DFT results

Within PBEsol, lithium zinc nitride in F$\bar{4}$3m (remark: without LO-TO splitting) is found to have a highest optical phonon frequency at Γ of 483 cm-1.